DFT results

We ran r²SCAN on cation-ordered orthorhombic zinc titanium nitride (remark: signs depend on the cell's orientation) and found that its Pockels coefficient (r33) is 4.79 pm/V, its Pockels coefficient (r23) is -3.54 pm/V, its Pockels coefficient (r42) is -2.79 pm/V, its Pockels coefficient (r51) is -2.72 pm/V and its Pockels coefficient (r13) is -2.53 pm/V.